rhombohedral Al1 P1 Si1 (space group R3m, no. 160) was studied in r2SCAN meta-GGA, where its mean phonon frequency (Al) equals 308 cm-1, its mean phonon frequency (Si) equals 331 cm-1 and its mean phonon frequency (P) equals 307 cm-1.